DFT results

| crystal | symmetry | case | functional | remark | result |
|---|---|---|---|---|---|
| cubic InP(110)/zinc-blende ZnTe(110) | - | - | r²SCAN+rVV10 | - | W$_{sep}$ 1.25 J/m2; smallest atom-to-atom distance between the two slabs 2.33 Å; interfacial dipole shift -0.05 eV |
| Si(111) contacted by Y$_5$Si$_3$, with interfacial P | - | - | r2SCAN | - | interface energy per unit area -0.28 J/m2 |
| hexagonal BaGeTeO$_6$ | P$\bar{6}$c2, #188 | - | r2SCAN | - | highest longitudinal piezoelectric constant e 0.09 C/m²; piezoelectric coefficient d$_{33}$ maximized over crystal orientation 0.8 pC/N; max. piezo charge constant d (shear mode) 1.5 pC/N; absolute value of the hydrostatic piezoelectric charge coefficient 0.0 pC/N; max. longitudinal piezo voltage constant g 8.9 mV m/N; largest squared electromechanical coupling coefficient for thickness vibration 0.0 % |
| LiCm5S8 | I-4 | - | r²SCAN shifted to the HSE06 gap | - | refractive index at 589 nm (E ⊥ c) 2.93; RI at 589 nm (along c) 2.95 |
| tetragonal Cu$_2$ZnPbSe$_4$ | I$\bar{4}$, #82 | - | r2SCAN | without LO-TO splitting | highest optical phonon frequency at Γ 200 cm^-1 |
| tetragonal La$_2$Bi (001) | I4/mmm, #139 | terminated by La over Bi | r²SCAN+rVV10 | - | vacuum work function 2.44 eV |
| B2 TiOs | Pm$\bar{3}$m, #221 | - | r2SCAN | - | free-carrier plasma frequency 4.2 eV; root-mean-square Fermi velocity 0.77 ×10⁶ m/s; Fermi-level density of states g(E$_F$) summed over spin 0.16 per eV per atom; electron-phonon coupling strength 0.09; transport electron-phonon coupling constant 0.08; median phonon energy weighted by α_tr²F(ω)/ω 28 meV |
| amorphous B45N45C10 at 1.925 g/cm³ | - | - | r²SCAN+rVV10 | a learned potential made the glass | harmonic specific heat at 500 K 1.33 J/g·K; harmonic specific heat at 600 K 1.48 J/g·K |
| tetragonal AgAuGa$_2$Te$_4$ | I$\bar{4}$, #82 | calculated at 300 K | r²SCAN+rVV10 | - | 100 × F$_{cubic}$/F$_{harmonic}$ at classical thermal displacements 23; four-phonon scattering as a percentage of all scattering of heat-carrying phonons 33; coherences' conductivity κ$_C$ as a percentage of total lattice thermal conductivity 18 |
| monoclinic HfTi$_2$Co$_4$As$_4$ | Pm, #6 | - | r2SCAN | - | D(E$_F$) 0.41 per eV per atom |
| LaRh12B6 | R-3m | - | r2SCAN | - | volume-normalized absorption cross section of a small nanosphere in water (400–700 nm) 13 μm²/μm³; volume-normalized absorption cross section of a small nanosphere in water (700–1350 nm) 4.4 μm²/μm³ |
| orthorhombic Ba$_2$Bi$_2$O$_7$ | Imma, #74 | - | HSE06 | - | lowest optical-branch frequency at the BZ center (negative for an imaginary mode) 39.64 cm^-1 |
| L12 YPd3 | Pm-3m | - | rVV10 | - | magnetization M 0.00 μB per atom |
| rhombohedral CaFe$_3$(CO$_3$)$_4$ | R3, #146 | - | r²SCAN+U | - | volumetric mass density 3.50 g/cm^3 |
| Ti2MoSn | P4/mmm | - | r2SCAN | - | wavelength at the reflectance minimum 460 nm; reflectance at the dip 51 % |
| hexagonal Hf$_6$CoBi$_2$ | P$\bar{6}$2m, #189 | - | PBEsol + SOC | - | temperature coefficient of resistance (TCR) at 300 K 0.35 % per K; specific electrical resistance at 77 K 14 μΩ cm; ρ$_{wire}$ (8 nm, 300 K, best of three axes) 34 μΩ cm; current-weighted MFP at 300 K 3.0 nm; Drude momentum relaxation time at 300 K 7.1 fs; carrier thermal conductivity at 300 K according to the Wiedemann–Franz law 11 W/m-K |